SnTi₂O₆ in C2, No. 5 was studied in rigid-ion Morse (force field) (remark: doubtful: this method may have relaxed the cell to another structure than the given one), where its volume of the conventional unit cell equals 372.7 Å³, its number of formula units Z equals 2 and its volume per atom equals 20.71 Å³.
Within r²SCAN, LaYGa₂ in P4/mmm, No. 123 is found to have a cell volume V of 98.74 Å³, a number of formula units Z of 1 and a volume per atom of 24.68 Å³.
Within GGA-PBEsol, VTiSi₄ in F222, No. 22 is found to have a unit cell volume (24 atoms) of 313.9 Å³ and a volume per atom of 13.08 Å³.
Within HSE06, CdHg₃STe₃ in Amm2, No. 38 is found to have a cell volume V of 527.2 Å³, a number of formula units Z of 2 and a volume per atom of 32.95 Å³.
Within PBE+D3(BJ), W₂MoReS₈ in Pmm2, No. 25 is found to have a volume of the conventional unit cell of 207.0 Å³ and a number of atoms in the cell of 12.
La₃SnSe₃ in R3c, No. 161 was studied in r2SCAN+rVV10, where its volume of the conventional unit cell (hexagonal axes) equals 1167 Å³ and its number of formula units Z equals 6.
YLuInO₂ in I4mm, No. 107 was studied in optPBE-vdW, where its cell volume V (Z = 2) equals 203.9 Å³ and its volume per atom equals 20.39 Å³.
Within GFN1-xTB (tight binding), Al3GaPAs2Sb in P1 is found to have a unit cell volume (8 atoms) of 183.0 Å³.